First-principles data

Within r²SCAN, YMgCu$_{2}$Si$_{2}$ in P$\bar{3}$m1, no. 164 is found to have a R at λ = 450 nm of 45 %, a R at λ = 550 nm of 44 %, a R at λ = 633 nm of 47 % and a R at λ = 650 nm of 47 %.

Within r²SCAN, YHf$_{2}$N$_{3}$ in Immm, no. 71 is found to have a R at λ = 450 nm of 42 %, a R at λ = 550 nm of 88 %, a R at λ = 633 nm of 92 % and a R at λ = 650 nm of 93 %.

Within r²SCAN, ThPuP$_{2}$ in R$\bar{3}$m, no. 166 is found to have a R at λ = 450 nm of 33 %, a R at λ = 550 nm of 33 %, a R at λ = 633 nm of 29 % and a R at λ = 650 nm of 30 %.

Mg6ScS8 in Fm-3m was studied in r²SCAN, where its R at λ = 450 nm equals 14 %, its R at λ = 550 nm equals 11 %, its R at λ = 633 nm equals 9 % and its R at λ = 650 nm equals 8 %.

Pt$_{9}$Sn$_{2}$Sb in P4/mmm, no. 123 was studied in r²SCAN, where its R at λ = 450 nm equals 59 %, its R at λ = 550 nm equals 63 %, its R at λ = 633 nm equals 59 % and its R at λ = 650 nm equals 59 %.

Within r²SCAN, Ba2Mg6Al3 in P-62m is found to have a R at λ = 450 nm of 60 %, a R at λ = 550 nm of 53 %, a R at λ = 633 nm of 53 % and a R at λ = 650 nm of 54 %.

Nb$_{2}$Rh$_{3}$In$_{2}$ in R$\bar{3}$m, no. 166 was studied in r²SCAN, where its R at λ = 450 nm equals 50 %, its R at λ = 550 nm equals 48 %, its R at λ = 633 nm equals 50 % and its R at λ = 650 nm equals 51 %.

Within r²SCAN, SrLaN$_{4}$ in C2, no. 5 is found to have a R at λ = 450 nm of 36 %, a R at λ = 550 nm of 56 %, a R at λ = 633 nm of 63 % and a R at λ = 650 nm of 63 %.

Within r²SCAN, CrMn$_{2}$SbN in P4/mmm, no. 123 is found to have a R at λ = 450 nm of 49 %, a R at λ = 550 nm of 54 %, a R at λ = 633 nm of 52 % and a R at λ = 650 nm of 51 %.

Zr4Pt2O in I4/mmm was studied in r²SCAN, where its R at λ = 450 nm equals 49 %, its R at λ = 550 nm equals 49 %, its R at λ = 633 nm equals 50 % and its R at λ = 650 nm equals 51 %.

Within r2SCAN+rVV10, BaAg$_{2}$BiS$_{4}$ in I$\bar{4}$2m, no. 121 is found to have a R at λ = 450 nm of 30 %, a R at λ = 550 nm of 33 %, a R at λ = 633 nm of 28 % and a R at λ = 650 nm of 26 %.

Ta$_{3}$Si in Pnma, no. 62 was studied in r²SCAN, where its R at λ = 450 nm equals 52 %, its R at λ = 550 nm equals 54 %, its R at λ = 633 nm equals 54 % and its R at λ = 650 nm equals 54 %.

Pt$_{2}$MnAl in P4/mmm, no. 123 was studied in r²SCAN, where its R at λ = 450 nm equals 45 %, its R at λ = 550 nm equals 44 %, its R at λ = 633 nm equals 55 % and its R at λ = 650 nm equals 56 %.

Mg2GeBi in R3m was studied in r2SCAN+rVV10, where its R at λ = 450 nm equals 49 %, its R at λ = 550 nm equals 39 %, its R at λ = 633 nm equals 39 % and its R at λ = 650 nm equals 38 %.

Ca$_{2}$HfTaN$_{4}$ in P2/m, no. 10 was studied in r²SCAN, where its R at λ = 450 nm equals 25 %, its R at λ = 550 nm equals 14 %, its R at λ = 633 nm equals 8 % and its R at λ = 650 nm equals 7 %.

Y2TiPt3Si4 in P-4m2 was studied in r²SCAN, where its R at λ = 450 nm equals 46 %, its R at λ = 550 nm equals 48 %, its R at λ = 633 nm equals 54 % and its R at λ = 650 nm equals 54 %.

Within r²SCAN, NiIr in P4/mmm, no. 123 is found to have a R at λ = 450 nm of 72 %, a R at λ = 550 nm of 76 %, a R at λ = 633 nm of 78 % and a R at λ = 650 nm of 78 %.

Ag$_{7}$Zn$_{2}$InSb$_{2}$ in Cmmm, no. 65 was studied in r²SCAN, where its R at λ = 450 nm equals 68 %, its R at λ = 550 nm equals 65 %, its R at λ = 633 nm equals 65 % and its R at λ = 650 nm equals 65 %.

Ac2Au3Al4Ge in P-4m2 was studied in r²SCAN, where its R at λ = 450 nm equals 52 %, its R at λ = 550 nm equals 51 %, its R at λ = 633 nm equals 49 % and its R at λ = 650 nm equals 50 %.

Within r²SCAN, Sc2PtAu in Fm-3m is found to have a R at λ = 450 nm of 20 %, a R at λ = 550 nm of 36 %, a R at λ = 633 nm of 57 % and a R at λ = 650 nm of 60 %.

Within r²SCAN, V$_{2}$WCr$_{3}$ in Cmmm, no. 65 is found to have a R at λ = 450 nm of 58 %, a R at λ = 550 nm of 59 %, a R at λ = 633 nm of 56 % and a R at λ = 650 nm of 55 %.

Within r²SCAN, LaPtCuAl5 in Imm2 is found to have a R at λ = 450 nm of 60 %, a R at λ = 550 nm of 61 %, a R at λ = 633 nm of 58 % and a R at λ = 650 nm of 57 %.

RhPt2Zn in P4/mmm was studied in r²SCAN, where its R at λ = 450 nm equals 62 %, its R at λ = 550 nm equals 70 %, its R at λ = 633 nm equals 75 % and its R at λ = 650 nm equals 76 %.

Within r²SCAN, Rb$_{2}$Mg$_{5}$Tl$_{3}$ in I4/mmm, no. 139 is found to have a R at λ = 450 nm of 63 %, a R at λ = 550 nm of 62 %, a R at λ = 633 nm of 61 % and a R at λ = 650 nm of 62 %.

Within r²SCAN, LaPdCuGe2 in I-4m2 is found to have a R at λ = 450 nm of 42 %, a R at λ = 550 nm of 44 %, a R at λ = 633 nm of 46 % and a R at λ = 650 nm of 47 %.

La$_{2}$Ni$_{3}$RuSn$_{4}$ in P$\bar{4}$m2, no. 115 was studied in r²SCAN, where its R at λ = 450 nm equals 42 %, its R at λ = 550 nm equals 49 %, its R at λ = 633 nm equals 53 % and its R at λ = 650 nm equals 54 %.

Zr$_{2}$Pt$_{2}$Ge in P4/mbm, no. 127 was studied in r²SCAN, where its R at λ = 450 nm equals 55 %, its R at λ = 550 nm equals 58 %, its R at λ = 633 nm equals 58 % and its R at λ = 650 nm equals 58 %.

ScCu$_{3}$ in Pm$\bar{3}$n, no. 223 was studied in r²SCAN, where its R at λ = 450 nm equals 53 %, its R at λ = 550 nm equals 67 %, its R at λ = 633 nm equals 66 % and its R at λ = 650 nm equals 65 %.

Within r²SCAN, AgAl$_{7}$ in Fmmm, no. 69 is found to have a R at λ = 450 nm of 85 %, a R at λ = 550 nm of 84 %, a R at λ = 633 nm of 82 % and a R at λ = 650 nm of 81 %.

Mo$_{2}$SbS$_{2}$ in P2$_{1}$/m, no. 11 was studied in r²SCAN, where its R at λ = 450 nm equals 44 %, its R at λ = 550 nm equals 41 %, its R at λ = 633 nm equals 39 % and its R at λ = 650 nm equals 39 %.

Within r²SCAN, Ir$_{2}$AlB$_{2}$ in I4/mmm, no. 139 is found to have a R at λ = 450 nm of 39 %, a R at λ = 550 nm of 30 %, a R at λ = 633 nm of 33 % and a R at λ = 650 nm of 35 %.

Within r²SCAN, ScNi2Si in P63/mmc is found to have a R at λ = 450 nm of 44 %, a R at λ = 550 nm of 40 %, a R at λ = 633 nm of 41 % and a R at λ = 650 nm of 41 %.